Calculated properties

| formula | space group | system | functional | remark | result |
|---|---|---|---|---|---|
| scheelite-type rubidium periodate | - | Cl incorporated on the O sublattice (Cl(O)), at the chemical potentials of the host's decomposition phases | r²SCAN with HSE06 band edges | - | defect formation energy of the +1 charge state for EF at the valence band edge -0.27 eV; defect formation energy of the 0 charge state for EF at the valence band edge 2.28 eV; defect formation energy of the -1 charge state for EF at the valence band edge 4.86 eV |
| In3Au2CuNi3Pd3 | P-1 | - | SevenNet-0 (machine-learned potential) | doubtful: it relaxed to a cell whose proportions differ from the given one's by over 8% | V/N 15.6 Å3/atom |
| GaCuCa | Pnma | - | r2SCAN | - | DOS at the Fermi level 0.41 per eV per atom |
| In3GeO6 | Ia-3 | - | r2SCAN | - | bulk modulus B 151 GPa |
| SrNaP | P-62m | T/K = 300 | r²SCAN+rVV10 | - | phonon thermal conductivity (κph) 3.3 W/m-K; κ_lat without phonon-isotope scattering 3.3 W/m-K; lattice thermal conductivity at a grain size of 100 nm 2.3 W/m-K; lattice contribution to the thermal diffusivity 2.1 mm²/s; volumetric specific heat at constant volume 1.56 MJ/(m³ K); heat-capacity-weighted anharmonic linewidth-to-frequency ratio in percent 1.9 |
| Co2ZrMg | Fm-3m | (110)-plane biaxial strain: +1.5% | PET-OMat-S (machine-learned potential) | - | E_strained − E_unstrained 4.662 meV per atom; average of the two in-plane principal stresses (tension taken as positive) 3.288 GPa |
| TiIn6 | Fm-3m | - | HSE06 | - | theoretical electronic band gap 0.00 eV |
| glassy As-Ge-Te-S (21 at.% Ge, 20 at.% Te and 10 at.% S, balance As) | - | - | r²SCAN+rVV10 | a learned potential made the glass | ρ 4.83 g/cc |
| InIr2Ca2 (001) | Immm | top layer Ca, then Ir2In | r2SCAN | - | out-of-plane displacement of outer calcium atoms (positive away from the slab centre) -0.17 angstrom |
| Al2AsP | P-4m2 | Ni incorporated on the Al sublattice (Ni(Al)) | r²SCAN with HSE06 band edges | - | transition level ε(+/0) measured from the VBM 0.25 eV; transition level ε(+/0) measured down from the CBM 1.67 eV; transition level ε(0/-) measured from the VBM 0.94 eV; transition level ε(0/-) measured down from the CBM 0.98 eV |
| NaZnSb | F-43m | - | MACE-MPA-0 (machine-learned potential) | - | min. optical phonon freq. at Γ (imag. as negative) 114.3 cm⁻¹ |
| Ca3Sr5 | P4/mmm | - | r2SCAN | metallic, and in good metals electrons carry most of the heat | B/G 2.32; longitudinal speed of sound 3.07 km s⁻¹; vt 1.61 km s⁻¹; mean sound velocity vm 1.80 km s⁻¹; θD 144 K; minimum lattice thermal conductivity κ_min 0.25 W/m-K |
| SrPtB2O6 | R-3 | T/K = 600 | r2SCAN | - | median group velocity of heat-carrying phonons along the direction of highest thermal conductivity 2.5 km s⁻¹; median relaxation time of heat-carrying phonons along the highest-κ direction 6.8 ps |
| BeLiP | P4/nmm | Be self-interstitial (Be(i)) | HSE06 | further charges may be stable | transition level ε(2+/-) measured from the VBM 1.36 eV; transition level ε(2+/-) measured down from the CBM 0.41 eV |
| Sb4Se3 | R-3m | - | r²SCAN+rVV10 | - | mass density 6.04 g/cc; energy above the convex hull of competing phases 21 meV per atom; E_coh 2.94 eV atom⁻¹; density of states at the Fermi level 0.02 per eV per atom |
| PdSeO4 | C2/c | interstitial O | r²SCAN with HSE06 band edges | - | unpaired electron count at charge -1 1; unpaired electron count at charge -2 0.00 |
| Nb4CuGaC2 | P-6m2 | - | r2SCAN | - | DOS at the Fermi level 0.42 per eV per atom |
| Ni12TaSi3 | Im-3m | - | PBEsol | - | theoretical electronic band gap 0.00 eV |
| BiLa2Te | R-3m | - | r²SCAN+rVV10 | - | ε2^inter(0.5 eV) 1.7; ε2^inter(0.75 eV) 0.63; ε2^inter(1 eV) 0.39; ε2^inter(1.25 eV) 0.63; ε2^inter(1.5 eV) 1.8; ε2^inter(2 eV) 6.3 |
| BN (boron nitride) | P6_3mc | (10-10) surface plane | r²SCAN+D4 | - | surface ionisation energy 5.80 eV |
| Ru5Ga6 | Immm | - | r2SCAN | - | reflectance trough wavelength 480 nm; reflectivity at the dip 40 % |
| LaIrSiN | P4/nmm | - | r2SCAN | - | real relative permittivity (n² − k²) at 633 nm 6.6; imaginary part of the dielectric function at 633 nm 6.6 |
| I-42d MgSiAs2(110) on I-42d AgAlS2(110) | - | - | r²SCAN+rVV10 | - | work of separation W_sep 1.52 J/m^2; minimum distance across the interface 2.21 angstrom; dipole at the interface -0.25 eV |
| VBaN2 | Cmce | T/K = 600 | r2SCAN | - | lattice thermal conductivity κL in the a direction 2.2 W/m-K; κph ∥ b 0.97 W/m-K; lattice thermal conductivity κl in the c direction 2.4 W/m-K |